{"formula": "chalcopyrite CdSiSb₂", "xc": "r2SCAN+rVV10", "lattice thermal conductivity along a at 300 K by the Boltzmann equation in r2SCAN [W/(m K)]": 6.07, "lattice thermal conductivity along b at 300 K by the Boltzmann equation in r2SCAN [W/(m K)]": 6.07, "lattice thermal conductivity along c at 300 K by the Boltzmann equation in r2SCAN [W/(m K)]": 5.54, "free path beyond which half of the heat is carried at 300 K by the Boltzmann equation in r2SCAN [nm]": 176.7, "mean lattice thermal conductivity with one isotope of each element at 300 K by the Boltzmann equation in r2SCAN [W/(m K)]": 5.99, "share of the heat-carrying phonons' scattering that is by four-phonon collisions at 300 K by the Boltzmann equation in r2SCAN [%]": 21.0}
{"formula": "AgAlGeSe₄", "sg": "I4̄", "xc": "DFT-r2SCAN", "lattice thermal conductivity along a at 300 K by the Boltzmann equation in r2SCAN [W/(m K)]": 2.02, "lattice thermal conductivity along b at 300 K by the Boltzmann equation in r2SCAN [W/(m K)]": 2.02, "lattice thermal conductivity along c at 300 K by the Boltzmann equation in r2SCAN [W/(m K)]": 2.04, "free path beyond which half of the heat is carried at 300 K by the Boltzmann equation in r2SCAN [nm]": 63.4, "mean lattice thermal conductivity with one isotope of each element at 300 K by the Boltzmann equation in r2SCAN [W/(m K)]": 2.04, "share of the heat-carrying phonons' scattering that is by four-phonon collisions at 300 K by the Boltzmann equation in r2SCAN [%]": 15.5}
{"formula": "CaSeO3", "sg": "R-3", "xc": "DFT-r2SCAN", "lattice thermal conductivity along a at 300 K by the Boltzmann equation in r2SCAN [W/(m K)]": 1.83, "lattice thermal conductivity along b at 300 K by the Boltzmann equation in r2SCAN [W/(m K)]": 1.83, "lattice thermal conductivity along c at 300 K by the Boltzmann equation in r2SCAN [W/(m K)]": 2.14, "free path beyond which half of the heat is carried at 300 K by the Boltzmann equation in r2SCAN [nm]": 21.8, "mean lattice thermal conductivity with one isotope of each element at 300 K by the Boltzmann equation in r2SCAN [W/(m K)]": 1.94, "share of the heat-carrying phonons' scattering that is by four-phonon collisions at 300 K by the Boltzmann equation in r2SCAN [%]": 17.7}
{"formula": "TlIn₅S₆", "sg": "P2₁/m", "xc": "r2SCAN+rVV10", "lattice thermal conductivity along a at 300 K by the Boltzmann equation in r2SCAN [W/(m K)]": 0.53, "lattice thermal conductivity along b at 300 K by the Boltzmann equation in r2SCAN [W/(m K)]": 0.96, "lattice thermal conductivity along c at 300 K by the Boltzmann equation in r2SCAN [W/(m K)]": 0.39, "free path beyond which half of the heat is carried at 300 K by the Boltzmann equation in r2SCAN [nm]": 4.2, "mean lattice thermal conductivity with one isotope of each element at 300 K by the Boltzmann equation in r2SCAN [W/(m K)]": 0.62, "share of the heat-carrying phonons' scattering that is by four-phonon collisions at 300 K by the Boltzmann equation in r2SCAN [%]": 22.0}
{"formula": "PtS", "sg": "P4₂/mmc", "xc": "DFT-r2SCAN", "lattice thermal conductivity along a at 300 K by the Boltzmann equation in r2SCAN [W/(m K)]": 75.92, "lattice thermal conductivity along b at 300 K by the Boltzmann equation in r2SCAN [W/(m K)]": 75.92, "lattice thermal conductivity along c at 300 K by the Boltzmann equation in r2SCAN [W/(m K)]": 73.60, "free path beyond which half of the heat is carried at 300 K by the Boltzmann equation in r2SCAN [nm]": 189.4, "mean lattice thermal conductivity with one isotope of each element at 300 K by the Boltzmann equation in r2SCAN [W/(m K)]": 78.88, "share of the heat-carrying phonons' scattering that is by four-phonon collisions in r2SCAN at 300 K [%]": 9.1}